Crystal, Symmetry, System, Method, Theoretical band gap [eV]
Zn2Ni12CuAg, "Cmmm, no. 65", -2.25% equibiaxial strain in (001), PBEsol+DMFT, 0.00
Ta2NbTiN4, Pmm2, on the lattice of Ta2NbVN4, HSEsol, 0.00
Na2Mg(SO3)2·2H2O, "P-1, no. 2", -, r2SCAN+rVV10, 5.54
RuIr3O8, "Immm, no. 71", -3% equibiaxial strain in (100), DFT-r2SCAN, 0.00